At the r2SCAN meta-GGA level, Sr4Rh2HfO9 (space group P321) shows a ratio of bulk to shear moduli (K/G) of 2.11, a compressional wave velocity of 5.26 km s⁻¹, a transverse wave speed cT of 2.83 km s⁻¹, an average speed of sound of 3.16 km s⁻¹, a Debye temperature of 392 K and a minimum lattice thermal conductivity of 1.1 W m-1 K-1.
At the r2SCAN+rVV10 level, Na3Y2ScSe6 (space group C2/m) (at a temperature of 300 K) shows a median velocity of phonons carrying heat along the worst-conducting direction of 1.0 km s⁻¹ and a τ_median of heat carriers along the axis of smallest κ of 9.2 ps.
According to r2SCAN meta-GGA, Mo2OsB2 (space group Pnnm) has a density of states at the Fermi level with spin-orbit coupling of 0.57 per eV per atom.
At the r2SCAN meta-GGA level, Mg2Ir3Ge2 (space group R-3m) shows a wavelength of the reflectance dip of 730 nm and a dip reflectivity R_dip of 48 %.
According to r2SCAN meta-GGA, Y2NiPt (space group Amm2) has an orbital-resolved DOS at EF for Y 4d (eV⁻¹ per Y atom) of 0.85, an orbital-resolved DOS at EF for Ni 3d (eV⁻¹ per Ni atom) of 0.37 and an orbital-resolved DOS at EF for Pt 5d (eV⁻¹ per Pt atom) of 0.14.
At the HSE06 hybrid DFT level, H_i in cristobalite-like germanium(IV) selenide (space group I-42d) shows an E(−1/+1) - E_VBM of 1.59 eV and an E_CBM - E(−1/+1) of 0.88 eV.
According to r2SCAN meta-GGA, MgCoGa (space group Pmmm) has an average QTAIM charge of Mg of 1.47 e, an average QTAIM charge of Co of -1.24 e and an average QTAIM charge of Ga of -0.23 e.
At the r2SCAN meta-GGA level, LaYCuAg (space group P4mm) shows a R(450 nm) of 52 %, a R(550 nm) of 44 %, a R(633 nm) of 53 % and a R(650 nm) of 54 %.
According to r2SCAN+rVV10, BeH2Br2 (space group C2/c) has a nearest-neighbour H–H distance of 0.74 angstrom and a shortest Be–Br bond length of 2.21 angstrom.
At the r2SCAN meta-GGA level, Rb2AgBiF6 (space group P21/c) shows an n-type DOS effective mass of 1.5 m_e, a conduction band effective density of states Nc at 300 K of 4.7e+19 cm⁻³, an E_CB2 − E_CB1 of 0.00 eV, a valence-band hole effective mass of 1.2 m_e, a valence-band density-of-states effective mass of 1.6 m_e and an effective valence band density of states (300 K) of 5.3e+19 cm⁻³.
According to DFT (PBEsol), HfTiSe3 (space group P21/m) has a DOS within ~0.4 eV of EF of 0.598 states/eV per atom.
According to r2SCAN meta-GGA, KNaEuTaO5 (space group P4/nmm) has a Ta 5d orbital occupancy per atom of 2.5, a normalized first moment of the occupied Ta 5d projected density of states about the VBM of -3.59 eV, an O 2p orbital occupancy per atom of 4.9 and a normalized first moment of the occupied O 2p projected density of states about the VBM of -2.27 eV.
At the PET-OMat-S (machine-learned potential) level, PbZn6Te7 (space group R3m) shows a cell volume per atom of 32 Å3/atom.
At the r2SCAN+U shifted to the HSE06 gap level, CeTi2O5 (space group P-1) shows a n at 589 nm along the indicatrix axis 12° from the crystallographic c axis of 1.77, a refractive index at 589 nm in a direction 12° from the a axis of 2.16 and a refractive index n for 589 nm light polarised nearly perpendicular to (010) of 2.42.
According to r2SCAN+U+rVV10 shifted to the HSE06 gap, LiAgMnI4 (space group I-4) has a lowest photon energy with direct absorption coefficient α_dir ≥ 1 μm⁻¹ of 3.87 eV, a calculated offset of the absorption onset above the band gap of 0.06 eV, a lowest photon energy with direct absorption coefficient α_dir ≥ 10 μm⁻¹ of 4.47 eV, an α_direct at λ = 589 nm of 0.00 per μm and a photovoltaic efficiency limit of a 0.5 μm film from direct optical transitions of 0.1 %.
According to r2SCAN meta-GGA, Cu2B2Se3S (space group C2) (at 300 K) has a cubic anharmonicity of the forces at classical thermal amplitudes as a percentage of the harmonic term of 16, a four-phonon percentage of the total scattering rate of heat-carrying phonons of 6 and a percentage contribution of tunneling to thermal conductivity of 2.